{"compound": "MnRhGa2", "space_group": "P4/mmm, No. 123", "method": "DFT (r2SCAN)", "electrons per atom (filled shells, Mn 3d)": 5.8, "band centre from the Fermi level (filled shells, Mn 3d) [eV]": -2.40, "electrons per atom (filled shells, Rh 4d)": 8.4, "band centre from the Fermi level (filled shells, Rh 4d) [eV]": -2.88, "electrons per atom (filled shells, Ga 4s)": 1.1, "band centre from the Fermi level (filled shells, Ga 4s) [eV]": -7.61}
{"compound": "Ru", "system": "+3% uniaxial strain along [0001]", "method": "MACE-MPA-0 (machine-learned potential)", "lowest optical phonon at the zone centre (negative if imaginary) [cm⁻¹]": 152.8}